First-principles data

V₄Cr [R3̄m, no. 166]
functional: DFT-r2SCAN
Curie point: 136 K
mean-field ordering temperature: 233 K
Θ_CW: -186 K
energy span of the magnon dispersion: 188 meV

Zr₈Co₃Zn [C222, no. 21]
functional: DFT-r2SCAN
Curie point: 157 K
mean-field ordering temperature: 243 K
Θ_CW: 238 K
energy span of the magnon dispersion: 195 meV